Calculated properties

Compound  Symmetry  Functional  Formation energy from the elements [eV/atom]
C10H12INO6S  P1, #1  r²SCAN+rVV10  -0.3
Sr2Au  Fm-3m, #225  PET-OMAD-S (machine-learned potential)  -0.5
AgCdSbS4  I-4  PET-OMat-S+D3(BJ) (machine-learned potential)  -0.3
Tl2AuCl4  P4/mmm, #123  r²SCAN+rVV10  -0.9
Ba3La  Fm-3m, #225  MS2  0.2
Fr3HCl2  P-3m1, #164  PBEsol  -1.3
Pt7Ge2Sb  I4/mmm, #139  r2SCAN  -0.3
BeHgSn2As4  I-42m, #121  r2SCAN  -0.1